Simulation summary

YGG (Ga5Y3O12), Ga self-interstitial (Ga_i)
functional: HSE06 hybrid DFT
remark: further charges may be stable
(+/3+) transition level above the valence band: 3.99 eV
(+/3+) transition level below the conduction band: 1.36 eV
(0/+) donor level above the valence band: 5.32 eV
(0/+) donor level below the conduction band: 0.03 eV